First-principles data

We ran r2SCAN shifted to the HSE06 gap on tetragonal Ag3F4 in #122 and found that its calculated onset above band gap is 0.18 eV, its onset of direct absorption at 10 per μm is 1.76 eV and its efficiency of an ideal solar cell 0.5 μm thick by direct absorption is 25.5 %.